| Compound | Space group | System | Functional | Remark | Result | expt. |
|---|---|---|---|---|---|---|
| LiCa2BiO | P4/mmm | - | r²SCAN | - | average electron effective mass 0.16 m0 | - |
| NbRuRhSn | I-4m2 | - | r²SCAN | - | real dielectric function ε_1(633 nm) 17; imaginary part of the relative permittivity at 633 nm 28 | - |
| HfRh5Zn2 | I4/mmm | - | r²SCAN | metallic, and in good metals electrons carry most of the heat | B/G 2.20; P-wave velocity V_P 5.35 km/s; shear sound velocity 2.85 km/s; mean sound velocity v_m 3.18 km/s; Debye temperature T_D 391 K; minimum lattice thermal conductivity 1.0 W/m-K | - |
| Zr4NiP | P4/mcc | - | r²SCAN | metallic, and in good metals electrons carry most of the heat | electronic thermal conductivity κ_e at 300 K estimated using the Wiedemann-Franz law 8.2 W/m-K; B/G 2.53; P-wave velocity V_P 5.44 km/s; shear sound velocity 2.77 km/s; mean sound velocity v_m 3.10 km/s; Debye temperature T_D 349 K; minimum lattice thermal conductivity 0.87 W/m-K | - |
| Ti8ON3 | P2/m | - | r²SCAN | - | formation energy per atom -1.58 eV atom⁻¹ | - |
| Nb3MoS8 | R3m | -1.5% biaxial strain in the (0001) plane | rVV10 | - | min. optical phonon freq. at Γ (imag. as negative) 75.82 cm^-1 | - |
| Hf2TiTe6 | C2/m | - | r2SCAN+rVV10 | - | volume per atom 30.6 Å³/atom | - |
| InAlPSb | Pmc21 | - | LDA | - | orientationally averaged effective hole mass (harmonic average) 0.182 m0; shear modulus (VRH average) 31.79 GPa; Young's modulus (Voigt–Reuss–Hill average) 81.75 GPa; highest zone-center phonon frequency of the computed cell 431.8 cm^-1; Poisson's ratio (Voigt–Reuss–Hill average) 0.286; Vickers hardness (empirical model) 4.800 GPa | - |
| Na2CoAuH6 | P-3m1 | - | r2SCAN shifted to the HSE06 gap | - | calculated absorption onset relative to the band gap 0.72 eV; photon energy at which the direct absorption coefficient reaches 10 μm⁻¹ 3.17 eV; α_dir(589 nm) 0.00 per μm; ideal solar cell efficiency for a 0.5 μm thick absorber with direct absorption only 8.9 % | - |
| CuAg | P4/nmm | - | r²SCAN | - | total magnetic moment per atom 0.00 μ_B/atom | - |
| La2Pt3Ge | Pmm2 | - | r²SCAN | - | volume per atom 22.7 Å³/atom | - |
| I4/mcm copper dialuminide (101)/Pnma tin monosulfide (100) Schottky contact | - | - | r2SCAN+rVV10 with HSE06 band edges | this method failed a lab check: a barrier's change between two metals on one substrate | hole injection barrier 0.81 eV | - |
| NbCr2Se5S | Cm | - | rev-vdW-DF2 | - | volume per atom 20.1 Å³/atom | - |
| Sc5SiSeS3 | Cm | (010) in-plane biaxial strain of -1.2% | r²SCAN | - | density of states within about 0.2 eV of the Fermi energy 0.419 states/eV per atom; strain energy per atom 4.002 meV/atom; average in-plane normal stress (+ tensile, − compressive) -2.998 GPa | - |
| AgMoTeO6 | P-31c | - | r²SCAN | without LO-TO splitting | highest-frequency Γ mode without LO–TO splitting 673 cm^-1 | - |
| C16H16N2O10Zn | P1 | electrons | HSE06 with spin–orbit coupling | - | Seebeck coefficient at 600 K and a carrier concentration of 1e+18 cm⁻³ -687 μV/K; Seebeck coefficient at 600 K and a carrier concentration of 1e+19 cm⁻³ -489 μV/K; Seebeck coefficient at 600 K and a carrier concentration of 1e+20 cm⁻³ -291 μV/K; Seebeck coefficient at 600 K and a carrier concentration of 1e+21 cm⁻³ -96 μV/K | - |
| SrAgSbTe3 | P21/m | - | r2SCAN+rVV10 | - | formation energy relative to the convex hull 42 meV/atom; cohesive energy E_c 3.28 eV atom⁻¹; crystal density 6.17 g/cm³; DFT+SOC formation energy -0.702 eV atom⁻¹ | - |
| BaNiReO6 | C2 | - | r2SCAN+U shifted to the HSE06 gap | - | long-wavelength refractive index 2.23; optical dielectric constant 4.99; RI at 589 nm 2.38; long-wavelength birefringence 0.220; birefringence Δn at 589 nm 0.302; photon energy at which the direct absorption coefficient reaches 1 μm⁻¹ 2.76 eV | - |
| Fe3Al | Fm-3m | +1.5% uniaxial deformation along [110], cell otherwise fixed | LDA (VWN) | - | total magnetic moment per atom 1.39 μ_B/atom | unstrained Fe3Al (Fm-3m): saturation moment per atom = 1.3 μB |
| NiTe | R3m | - | r²SCAN | - | plasma frequency ω_p 3.61 eV; root-mean-square Fermi velocity 4.19 ×10⁵ m/s; ρλ 17.4 ×10⁻¹⁶ Ω m²; lowest free-carrier plasma energy 2.64 eV; maximum plasma frequency 5.03 eV; product of bulk resistivity and mean free path (ρ_0λ) along the optimal axis 10.2 ×10⁻¹⁶ Ω m² | - |
| Sc3ZnO | C2/m | - | r²SCAN | - | real dielectric function ε_1(633 nm) -2.0; imaginary part of the relative permittivity at 633 nm 14 | - |
| CaB2C2 | I4/mcm | - | r²SCAN | - | calculated minimum direct band gap 1.03 eV | - |
| Ir_Ti substitutional defect at the Si(111)/C49-TiSi2(131) interface | - | 1.3×10¹⁴ atoms/cm² | HSE | another sort of site lies lower; an idealized interface; the same calculation in r2SCAN failed its lab check | n-type Schottky barrier height 0.75 eV; valence-band Schottky barrier 0.40 eV | - |
| Ca2YIrO6 | P21/c | - | r²SCAN | has imaginary modes | lowest phonon frequency ω_min (imaginary shown as negative) -186 cm^-1 | - |
| Ag3AuIn2Ga2Te8 | P-4 | temperature: 300 | r2SCAN+rVV10 | - | largest eigenvalue of κ_lat (r2SCAN, phonon BTE, T = 300 K) 0.55 W/m-K; directionally averaged lattice thermal conductivity κ_l at 300 K for a monoisotopic composition (Peierls–Boltzmann equation, r2SCAN) 0.51 W/m-K; r2SCAN BTE 4ph share of heat-carrying phonon scattering at T = 300 K 29.0 %; phonon MFP at 50% of cumulative κ_L at 300 K from the Boltzmann transport equation with r2SCAN 6.4 nm; κ_L along a at 300 K (BTE, r2SCAN) 0.55 W/m-K; lattice thermal cond. κ_latt ∥ b (T = 300 K, r2SCAN, Boltzmann eq.) 0.55 W/m-K | - |
| ZrNi8Au3 | R3m | - | r²SCAN | - | average QTAIM atomic volume of Zr 12.3 Å^3; average QTAIM atomic volume of Ni 11.1 Å^3; average QTAIM atomic volume of Au 17.9 Å^3 | - |
| Ga2ThCl6 | P2_1/c | - | r2SCAN+rVV10 | - | formation energy relative to the convex hull 129 meV/atom; cohesive energy E_c 3.98 eV atom⁻¹; crystal density 3.69 g/cm³; DFT+SOC formation energy -1.728 eV atom⁻¹ | - |
| GeH3Cl | Cmc2_1 | (001) in-plane biaxial strain of +2% | HLE17 | doubtful | orientationally averaged effective hole mass (harmonic average) 2.248 m0 | - |
| NbRuIrZn | F-43m | - | r²SCAN | - | CIE L* 79; CIE a* 4; b* (CIELAB color) -3; chroma (C*_ab) 5 | - |
| ScAl3N4 | R3m | -0.75% biaxial strain in the (0001) plane | r²SCAN | - | min. optical phonon freq. at Γ (imag. as negative) 92.20 cm^-1; average high-frequency dielectric constant 4.917; isotropically averaged refractive index n(λ → ∞) 2.217; n_e − n_o -0.052 | - |
| 2H-BaNiO3 | P63/mmc | - | r²SCAN | - | crystal density 6.13 g/cm³; cohesive energy E_c 5.00 eV atom⁻¹ | - |
| Y2Pd5Au5 | C2/m | - | r²SCAN | - | crystal density 13.32 g/cm³; E_hull (compound itself excluded from the hull) 30 meV/atom; cohesive energy E_c 4.43 eV atom⁻¹; DOS(E_F) 0.28 per eV per atom | - |